Simulation summary

r²SCAN run on tetragonal AgYS2 in P-42_1m, #113 finished: highest polar longitudinal frequency = 328 cm-1
r2SCAN and r2SCAN+rVV10 run on tetragonal Al3AgAs2Te2 in P-4m2, #115 finished: highest polar longitudinal frequency = 381 cm-1
r²SCAN run on hexagonal Al5C3N in P6_3/mmc, #194 finished: highest polar longitudinal frequency = 893 cm-1
r2SCAN and r2SCAN+rVV10 run on Tl2B2Se7 in C2/c finished: highest polar longitudinal frequency = 658 cm-1